First-principles data

## Y3GaS6 (Cmc21), interstitial H atom, under the most favorable growth conditions for the defect
r2SCAN with HSE06 band edges results
formation energy with Fermi level in mid gap: 1.36 eV

## FeCo14Ir (Amm2)
r²SCAN results
electrons per atom (filled shells, Fe 3d): 6.7
band centre from the Fermi level (filled shells, Fe 3d): -3.11 eV
electrons per atom (filled shells, Co 3d): 7.8
band centre from the Fermi level (filled shells, Co 3d): -2.74 eV
electrons per atom (filled shells, Ir 5d): 8.1
band centre from the Fermi level (filled shells, Ir 5d): -3.74 eV

## ZnAl2Se4 (I-42m)
r²SCAN results
lowest optical phonon at the zone centre (negative if imaginary): 91.97 cm⁻¹
mean lattice thermal conductivity at 300 K: 9.955 W/(m K)
lattice thermal conductivity across the c axis at 300 K: 10.62 W/(m K)
lattice thermal conductivity along the c axis at 300 K: 8.626 W/(m K)
mean lattice thermal conductivity at 300 K with a single isotope of each element: 10.39 W/(m K)

## Sr5Co2N4 (P4/ncc), at 300 kelvin
r²SCAN results
lattice thermal conductivity (a): 2.1 W/(m K)
lattice thermal conductivity (b): 2.1 W/(m K)
lattice thermal conductivity (c): 2.6 W/(m K)

## Ti3SnO8 (P2)
r²SCAN results
remark: signs depend on the cell's orientation
ions' part of the Pockels coefficient (r41): 6.41 pm/V
ions' part of the Pockels coefficient (r22): 4.89 pm/V
ions' part of the Pockels coefficient (r63): 3.65 pm/V
ions' part of the Pockels coefficient (r43): 2.14 pm/V
ions' part of the Pockels coefficient (r12): 2.12 pm/V
ions' part of the Pockels coefficient (r61): 1.48 pm/V

## MnFe14Ga(021) surface (Cmmm)
r²SCAN results
surface energy: 2.26 J/m²

## Cs2NaAlCl6 (Fm-3m)
r2SCAN+rVV10 results
distance to the next valence band: 0.00 eV

## NaLiSiAs2 (C2/m)
HSE results
calculated least direct gap: 0.77 eV
calculated band gap with spin-orbit coupling: 0.60 eV

## Cs2Tl2ZnF6 (C2/m)
r²SCAN results
energy above hull: 78 meV/atom
cohesive energy: 3.53 eV/atom
density: 5.52 g/cm³
formation energy with spin-orbit coupling: -2.383 eV/atom

## Sr2MgAs2 (Cmc21), Al on Mg's site, in the growth that favours it most
r2SCAN+rVV10 with HSE06 band edges results
formation energy with Fermi level in mid gap: 0.20 eV

## Cu2CdSiSe2S2 (C2), Mg-on-Cu substitution, under the most favorable growth conditions for the defect
r2SCAN with HSE06 band edges results
formation energy with Fermi level at valence band top (charge +1): -0.12 eV
formation energy with Fermi level at valence band top (charge 0): 1.73 eV
formation energy with Fermi level at valence band top (charge -1): 4.35 eV

## SrCu5P3 (Cmcm)
r²SCAN results
mean Bader basin volume (Sr): 17.9 Å³
mean Bader basin volume (Cu): 12.1 Å³
mean Bader basin volume (P): 19.1 Å³

## L12 ZrPt3 (Pm-3m)
r²SCAN results
mean Bader charge (Zr): 1.97 e
mean Bader charge (Pt): -0.66 e

## Th2S5 (Pbcn), S monovacancy, on the 8d position, fractional coordinates 0.1, 0.4, 0.15
HSE results
transition level above valence band (+2/0): 0.38 eV
transition level below conduction band (+2/0): 2.35 eV
transition level above valence band (0/-2): 2.48 eV
transition level below conduction band (0/-2): 0.25 eV

## ReO3-type aluminum trifluoride(100) surface, half a layer of F termination above AlF2, from the bulk band edges
r²SCAN results
surface electron affinity: 3.45 eV

## double-layer BaSb2F12
r2SCAN+rVV10 results
work of separation: 0.277 J/m²
shear stiffness: 26.0 GPa/nm
gap between the layers' outermost nuclei: 0.731 Å